DFT results

- AlGa (space group Cmcm): GGA-PBEsol (remark: without LO-TO splitting) highest Γ-point phonon frequency 274 cm^-1
- tetragonal Ag-In-Sn compound AgInSn (space group P4$_2$/mmc, tetragonal): GGA-PBEsol (remark: without LO-TO splitting) highest Γ-point phonon frequency 150 cm^-1
- hexagonal Pt-In compound Pt$_3$In$_2$ (space group P6$_3$/mmc, hexagonal): r²SCAN (remark: without LO-TO splitting) highest Γ-point phonon frequency 218 cm^-1
- tetragonal Rb$_2$SeO$_2$F$_4$ (space group I4/mmm, tetragonal): r²SCAN (remark: without LO-TO splitting) highest Γ-point phonon frequency 880 cm^-1
- rhombohedral scandium vanadium oxide (Sc$_3$VO$_6$) (space group R-3, rhombohedral): r²SCAN (remark: without LO-TO splitting) highest Γ-point phonon frequency 693 cm^-1
- hexagonal Ag-Lu-Zn compound AgLuZn (space group P-62m, hexagonal): SevenNet-l3i5 (machine-learned potential) (remark: doubtful: it relaxed to a cell whose proportions differ from the given one's by over 8%; without LO-TO splitting) highest Γ-point phonon frequency 149 cm^-1
- BaAg2Al (space group R-3m): DFT-LDA (remark: without LO-TO splitting) highest Γ-point phonon frequency 277 cm^-1
- Ti5CuSb2 (space group I4/mcm): r²SCAN (remark: without LO-TO splitting) highest Γ-point phonon frequency 343 cm^-1
- MnAl (space group Pm-3m), +2% biaxial strain in the (111) plane, other dimensions held: HSE (remark: without LO-TO splitting) highest Γ-point phonon frequency 284 cm^-1
- monoclinic sodium rhenium chloride (NaReCl$_6$) (space group C2/m, monoclinic): r2SCAN+rVV10 (remark: has imaginary modes; without LO-TO splitting) highest Γ-point phonon frequency 380 cm^-1
- ZnZr3 (space group P-6m2): GGA-PBEsol (remark: without LO-TO splitting) highest Γ-point phonon frequency 196 cm^-1
- rhombohedral gallium aluminum phosphide (Ga$_4$Al$_3$P$_7$) (space group R3m, rhombohedral): PET-OMAD-S (machine-learned potential) (remark: without LO-TO splitting) highest Γ-point phonon frequency 453 cm^-1
- monoclinic Mg$_7$Si$_8$O$_{22}$(O$_2$) (space group C2/m, monoclinic): r²SCAN (remark: without LO-TO splitting) highest Γ-point phonon frequency 1146 cm^-1
- cubic Mg-Hf-Pd compound MgHfPd$_2$ (space group Fm-3m, cubic), +3% equibiaxial strain in (111), other strain components zero: PET-OMat-S (machine-learned potential) (remark: without LO-TO splitting) highest Γ-point phonon frequency 245 cm^-1
- lead feldspar (PbAl$_2$Si$_2$O$_8$) (space group C2/c, monoclinic): r²SCAN (remark: without LO-TO splitting) highest Γ-point phonon frequency 1106 cm^-1
- orthorhombic ordered Sc$_{0.5}$In$_{0.25}$Ga$_{0.25}$N (space group Cmmm, orthorhombic): PET-OMAD-S (machine-learned potential) (remark: without LO-TO splitting) highest Γ-point phonon frequency 625 cm^-1
- AcCuOTe (space group P4/nmm), +1% biaxial strain in the (001) plane: GGA-PBEsol (remark: without LO-TO splitting) highest Γ-point phonon frequency 389 cm^-1
- monoclinic praseodymium yttrium sulfide (PrY$_3$S$_6$) (space group P2$_1$/m, monoclinic): r²SCAN (remark: without LO-TO splitting) highest Γ-point phonon frequency 347 cm^-1
- trigonal bismuth scandium tungsten oxide (BiScWO$_6$) (space group P-31c, trigonal): r²SCAN (remark: has imaginary modes; without LO-TO splitting) highest Γ-point phonon frequency 787 cm^-1
- orthorhombic ordered Ba$_{0.75}$Sr$_{0.25}$S (space group Cmmm, orthorhombic): r2SCAN+rVV10 (remark: without LO-TO splitting) highest Γ-point phonon frequency 245 cm^-1
- trigonal lithium ruthenium fluoride (LiRuF$_6$) (space group P312, trigonal), ε$_{biax}$ = +2.4% in the (0001) plane: HSE (remark: without LO-TO splitting) highest Γ-point phonon frequency 670 cm^-1
- thiospinel CuRh$_2$S$_4$: r²SCAN (remark: without LO-TO splitting) highest Γ-point phonon frequency 392 cm^-1
- tetragonal PtS, pressurized to 6 GPa: r²SCAN (remark: without LO-TO splitting) highest Γ-point phonon frequency 497 cm^-1
- rhombohedral ordered In$_{0.2}$Ga$_{0.8}$As (space group R3m, rhombohedral): GGA-PBEsol (remark: without LO-TO splitting) highest Γ-point phonon frequency 268 cm^-1